Simulation summary

## hexagonal Zr$_2$CrFe$_3$ (P6$_3$/mmc)
r²SCAN results
resistivity times mean free path along worst axis: 33.1 ×10⁻¹⁶ Ω m²